DFT results

TiTa2Ru3 [No. 123] by MS-PBEl -> cell volume V 91.34 Å³, number of atoms in the cell 6
Y3P [No. 194] by DFT (PBEsol) -> unit cell volume 225.3 Å³, number of atoms in the cell 8